First-principles data

Q: What does r2SCAN+SOC give for orthorhombic Nb2Mo3Si10 (Fmmm)?
A: The cell volume V (Z = 4) is 831.7 Å³.

Q: What does r2SCAN+rVV10 give for tetragonal Cs4ZnSbCl3 (P4/nmm)?
A: The cell volume is 698.4 Å³ and the number of formula units Z is 2.

Q: What does PET-MAD-S 1.6 (machine-learned potential) give for orthorhombic PbMg3SeTe3 (Pmm2)?
A: The unit-cell volume is 280.0 Å³ and the number of formula units Z is 1.

Q: What does DFT (r2SCAN) give for triclinic CrAuAl2 (P-1)?
A: The unit cell volume (Z = 2) is 127.5 Å³ and the volume per atom is 15.94 Å³.

Task: estimate the rev-vdW-DF2 result for tetragonal AgCuIn2Te4 (I-42m).
Answer: volume of the unit cell 531.8 Å³, number of atoms in the cell 16 and volume per atom 33.24 Å³

Q: What does r2SCAN+SOC give for monoclinic AgHg2InSeS3 (Cm)?
A: The cell volume V is 415.3 Å³ and the number of formula units Z is 2.

Task: estimate the DFT (r2SCAN) result for monoclinic Na4CuCl5 (C2/m).
Answer: volume of the conventional unit cell (20 atoms) 446.2 Å³ and volume per atom 22.31 Å³

Task: estimate the DFT-LDA result for HfSnO4 (P-4m2).
Answer: volume of the unit cell 65.15 Å³ and number of atoms in the cell 6

Task: estimate the DFT (r2SCAN) result for triclinic CuAgAl2STe3 (P1).
Answer: unit cell volume (Z = 1) 211.0 Å³

Q: What does r2SCAN+rVV10 give for rhombohedral InGaAsSb (R3m)?
A: The cell volume V (hexagonal axes) is 339.4 Å³ and the number of formula units Z is 3.

Q: What does DFT (PBEsol) give for AuSnBi (P-43m)?
A: The unit cell volume (12 atoms) is 317.5 Å³ and the volume per atom is 26.46 Å³.

Q: What does DFT (r2SCAN) give for orthorhombic CeIrGe2 (Cmcm)?
A: The unit cell volume is 324.8 Å³, the number of formula units Z is 4 and the volume per atom is 20.30 Å³.

Q: What does MACE-MPA-0 (machine-learned potential) give for monoclinic Li3GaAl2O6 (C2/m)?
A: The volume of the conventional unit cell (24 atoms) is 206.1 Å³.

Q: What does PBE+D4 give for magnesite (magnesium carbonate)?
A: The unit cell volume (hexagonal axes) is 289.4 Å³ and the number of atoms in the cell is 30.

Task: estimate the DFT (r2SCAN) result for Tl2HfO3 (P21/m).
Answer: volume of the conventional unit cell 269.2 Å³, number of formula units Z 2 and volume per atom 22.43 Å³

Task: estimate the DFT (r2SCAN) result for tetragonal Mg2Ru3Al2 (I4/mmm).
Answer: unit cell volume (14 atoms) 209.6 Å³